Simulation summary

LaMgCu intermetallic (No. 189) by r2SCAN with the coupling to phonons → Sommerfeld coefficient γ in r2SCAN, with any correction for spin-orbit coupling 11.55 mJ/(mol K²)
Nb2CH (No. 166), spin-orbit: if heavy by r2SCAN with the coupling to phonons → Sommerfeld coefficient γ in r2SCAN, with any correction for spin-orbit coupling 5.40 mJ/(mol K²)
HfTi2N (hafnium titanium nitride) (No. 65) by Eliashberg theory (on r2SCAN's linear response, with PBEsol's spin-orbit correction) → Sommerfeld coefficient γ in r2SCAN, with any correction for spin-orbit coupling 4.58 mJ/(mol K²), superconducting temperature by anisotropic Eliashberg theory in r2SCAN, with any correction for spin-orbit coupling 0.0 K, electron-phonon coupling λ 0.24, superconducting temperature by isotropic Eliashberg theory 0.0 K, product of λ and the phonons' mean square energy in r2SCAN, with any correction for spin-orbit coupling 320 meV², logarithmic mean energy of the phonons that couple in r2SCAN, with any correction for spin-orbit coupling 26.4 meV
Sc3CuO (scandium copper oxide) (No. 63) by r2SCAN with the coupling to phonons → Sommerfeld coefficient γ in r2SCAN, with any correction for spin-orbit coupling 16.86 mJ/(mol K²)
Ba2Tl (I4/mmm) by Eliashberg theory (on r2SCAN's linear response, with PBEsol's spin-orbit correction) → Sommerfeld coefficient γ in r2SCAN, with any correction for spin-orbit coupling 6.90 mJ/(mol K²), superconducting temperature by anisotropic Eliashberg theory in r2SCAN, with any correction for spin-orbit coupling 0.2 K, electron-phonon coupling λ in r2SCAN, with any correction for spin-orbit coupling 0.42, superconducting temperature by isotropic Eliashberg theory in r2SCAN, with any correction for spin-orbit coupling 0.1 K, London penetration depth without defects in r2SCAN, with any correction for spin-orbit coupling 82 nm, coherence length without defects in r2SCAN, with any correction for spin-orbit coupling 3597 nm
Ti2Nb2C3 (C2/m) by r2SCAN with the coupling to phonons → Sommerfeld coefficient γ in r2SCAN, with any correction for spin-orbit coupling 6.94 mJ/(mol K²)
Mg3Ni2Ga intermetallic (No. 227) by r2SCAN with the coupling to phonons → Sommerfeld coefficient γ in r2SCAN, with any correction for spin-orbit coupling 6.55 mJ/(mol K²)
Y3ZrN4 (yttrium zirconium nitride) (No. 65) by r2SCAN with the coupling to phonons → Sommerfeld coefficient γ in r2SCAN, with any correction for spin-orbit coupling 3.82 mJ/(mol K²)